CuPN2 (I-42d) | derived from DFT (r2SCAN) | band gap of the r2SCAN run from which G0W0 starts 2.13 eV